Q: What does HSE06 + SOC give for electrons in ZrOS in P213?
A: The Seebeck coefficient at 900 K (doping 1e+18 per cm³) is -774 μV/K, the Seebeck coefficient at 900 K (doping 1e+19 per cm³) is -575 μV/K, the Seebeck coefficient at 900 K (doping 1e+20 per cm³) is -377 μV/K and the Seebeck coefficient at 900 K (doping 1e+21 per cm³) is -182 μV/K.